DFT results

Calculations on Ag3 F7 Hf1 [R3m] with DFT-PBEsol yield a conventional cell volume (hexagonal axes, 33 atoms) of 455.7 Å³ and a volume per atom of 13.81 Å³.

Calculations on Rh1 Sc1 Si1 [Pnma] with DFT (r2SCAN) yield a conventional cell volume (12 atoms) of 190.9 Å³.

With DFT-PBEsol, we obtain for TiNbRu2 [P4/mmm] a conventional cell volume of 58.94 Å³, a number of atoms in the cell of 4 and a volume per atom of 14.73 Å³.

With DFT-PBEsol, we obtain for Sb4Bi3I3 [C2/m] a conventional cell volume (Z = 2) of 715.2 Å³.

Calculations on Co2 Hf2 In2 Pd4 Sb3 Sc3 [I-4m2] with r2SCAN+rVV10 yield a conventional cell volume (Z = 2) of 629.1 Å³.

With r2SCAN+rVV10, we obtain for C22H8F14N2O4 [P-1] a conventional cell volume (Z = 1) of 498.5 Å³.

With DFT (r2SCAN), we obtain for Al10 As1 In2 P7 Sb4 [Cm] a conventional cell volume of 1170 Å³ and a number of atoms in the cell of 48.

With DFT (r2SCAN), we obtain for Mn2FeGa2Al [P4/nmm] a conventional cell volume (12 atoms) of 163.8 Å³.

Calculations on Cu1 Ni1 [P-6m2] with EAM (force field) yield a conventional cell volume (Z = 5) of 115.0 Å³.

With MACE-MPA-0 (machine-learned potential), we obtain for HfZrO4 (HZO) [Pc] a conventional cell volume (12 atoms) of 138.5 Å³.

Calculations on TlGeI3 [R-3] with DFT (r2SCAN) yield a conventional cell volume (hexagonal axes, 30 atoms) of 1335 Å³.

With DFT (r2SCAN), we obtain for Cu1 Sn1 Y1 [P6_3mc] a conventional cell volume (6 atoms) of 129.1 Å³.

With r2SCAN+rVV10, we obtain for YPtBi [F-43m] a conventional cell volume (12 atoms) of 297.4 Å³.

With DFT-PBEsol, we obtain for V3 W2 [C2/m] a conventional cell volume of 280.4 Å³ and a number of formula units Z of 4.

Calculations on L12 TbTl3 with LDA+U (remark: not the ground state) yield a conventional cell volume of 98.53 Å³ and a number of formula units Z of 1.

With optB86b-vdW, we obtain for Rb3As (rubidium arsenide) [P6_3/mmc] a conventional cell volume of 335.0 Å³ and a number of formula units Z of 2.

Calculations on Li2Ag2TiS4 [C222] with hybrid DFT (HSE06) yield a conventional cell volume (Z = 2) of 456.4 Å³.

Calculations on Ca2 Ga1 Pd6 [C2/m] with hybrid DFT (HSE06) yield a conventional cell volume of 328.5 Å³ and a number of formula units Z of 2.

With DFT (r2SCAN), we obtain for As1 Ge2 Mn3 Pd3 [P-62m] a conventional cell volume of 140.3 Å³, a number of atoms in the cell of 9 and a volume per atom of 15.59 Å³.

With hybrid DFT (HSE06), we obtain for Bi2 F15 Sb2 [P1] a conventional cell volume of 663.9 Å³ and a number of formula units Z of 2.

With MACE-MPA-0 (machine-learned potential), we obtain for Pb4 S3 Se1 [P2_1/m] a conventional cell volume of 448.1 Å³ and a number of formula units Z of 2.

Calculations on LaCuSTe [P21/c] with PBE+D3 yield a conventional cell volume of 375.2 Å³, a number of formula units Z of 4 and a volume per atom of 23.45 Å³.

Calculations on Ge1 Si3 Sn6 [R3m] with HSE12 yield a conventional cell volume (hexagonal axes, 30 atoms) of 863.7 Å³.

With r2SCAN+rVV10, we obtain for Ga1 Pd5 Y1 [P4/mmm] a conventional cell volume (7 atoms) of 116.3 Å³ and a volume per atom of 16.62 Å³.